First-principles data

When orthorhombic SiS2 (Ibam) (-4.5% biaxial strain in the (010) plane) is calculated with SevenNet-0+D3(BJ) (machine-learned potential), the energy relative to the unstrained cell is 15.09 meV/atom and the mean in-plane stress, positive in tension is -2.366 GPa. When hexagonal Y2O3 (P-3m1, no. 164) (under uniaxial strain of +2.25% in the [1-100] direction, other dimensions fixed) is calculated with DFT (PBEsol), the energy relative to the unstrained cell is 5.011 meV/atom and the uniaxial stress, positive in tension is 5.513 GPa. When Cd4SSeTe2 (P-42m) (+6.75% shear strain between [001] and [100]) is calculated with Stillinger-Weber (force field), the energy relative to the unstrained cell is 12.97 meV/atom and the shear stress is 2.053 GPa. We ran DFT (r2SCAN) on GaAl2N3 (P-3m1) (+1% uniaxial strain along [11-20]) and found that its energy relative to the unstrained cell is 1.316 meV/atom and its uniaxial stress, positive in tension is 4.982 GPa. We ran MACE-MPA-0 (machine-learned potential) on Ba2ZrTiN4 (P4mm, no. 99) ((001) plane strained biaxially by +1.2%) and found that its energy relative to the unstrained cell is 3.180 meV/atom and its mean in-plane stress, positive in tension is 2.390 GPa. We ran DFT (PBEsol) on GaAl3As4 (R3m, no. 160) ((0001) plane strained biaxially by -3%) and found that its energy relative to the unstrained cell is 21.72 meV/atom and its mean in-plane stress, positive in tension is -5.236 GPa. When Cs2KCo3Se6 (C2/m, no. 12) ((100) plane strained biaxially by -1.2%) is calculated with DFT (PBEsol), the energy relative to the unstrained cell is 1.831 meV/atom and the mean in-plane stress, positive in tension is -1.123 GPa. We ran PET-OMat-S (machine-learned potential) on RePd5 (Cmmm) (-1.2% biaxial strain in the (001) plane) and found that its energy relative to the unstrained cell is 3.535 meV/atom and its mean in-plane stress, positive in tension is -3.201 GPa. We ran PET-MAD-S 1.6 (machine-learned potential) on GaAl3N4 (C2/m, no. 12) ((001) plane strained biaxially by -1%) and found that its energy relative to the unstrained cell is 2.765 meV/atom and its mean in-plane stress, positive in tension is -5.339 GPa. We ran DFT (PBEsol) on Ga5As2Sb3 (I-4m2, no. 119) (uniaxial strain ε = +1.6% along [110]) and found that its energy relative to the unstrained cell is 1.267 meV/atom and its uniaxial stress, positive in tension is 1.058 GPa. When theta-Al2O3 ((001)-plane biaxial strain: +2%, cell clamped out of plane) is calculated with DFT (LDA), the energy relative to the unstrained cell is 9.971 meV/atom and the mean in-plane stress, positive in tension is 8.858 GPa. We ran MACE-MPA-0 (machine-learned potential) on SrLa2SnO6 (R3, no. 146) ((0001)-plane biaxial strain: +2%, cell clamped out of plane) and found that its energy relative to the unstrained cell is 11.04 meV/atom and its mean in-plane stress, positive in tension is 5.178 GPa.